First-principles data

CaAu8Zn2 [C2/m] by r2SCAN meta-GGA -> ΔE_f -0.30 eV/atom
BaYAgTe2Se [Cmcm, orthorhombic] by r²SCAN+rVV10 -> mean force-constant self-term for Ag 57 N/m, mean force-constant self-term for Ba 56 N/m, mean force-constant self-term for Y 89 N/m, mean force-constant self-term for Te 84 N/m, mean force-constant self-term for Se 92 N/m
NaLaI4 [P2/m, monoclinic] by r²SCAN+rVV10 -> m* of holes at 5° from the normal to (100) 0.63 m0, b-axis hole effective mass 2.3 m0, hole effective mass at 5° from the c axis 3.1 m0
MgZn2O3 [I-4m2, tetragonal], biaxial ε_∥ = -1%, (001) plane by HSE06+BSE -> refractive index at 589 nm including excitonic effects 2.068